Computed values

At the PBEsol level, Cd2Ti5C3 (R-3m) shows a modulus of elasticity in shear of 78 GPa and a Young's modulus of elasticity of 197 GPa.

At the r2SCAN level, PdLa2Si3 (Fmmm) shows a modulus of elasticity in shear of 59.2 GPa, a Young's modulus of elasticity of 147 GPa, a Poisson ratio of 0.24, a mass per unit volume of 5.88 g/cm³, a bulk modulus under hydrostatic loading of 93.9 GPa and an elastic anisotropy (universal index) of 0.14.